Simulation summary

At the GGA-PBE level, Ca2Y3Pb3 (P63/mcm) shows a conventional cell volume (Z = 2) of 490.4 Å³.

According to BEEF-vdW, La2PtAl (Amm2) has a conventional cell volume (8 atoms) of 219.1 Å³ and a volume per atom of 27.39 Å³.

At the MACE-MPA-0 (machine-learned potential) level, O6 Ru1 Sr2 Ti1 (I4/m, tetragonal) shows a conventional cell volume (Z = 2) of 249.4 Å³.

At the PET-OMat-S (machine-learned potential) level, Cd5 Se4 Te4 Zn3 (Cm, monoclinic) shows a conventional cell volume of 977.0 Å³, a number of formula units Z of 2 and a volume per atom of 30.53 Å³.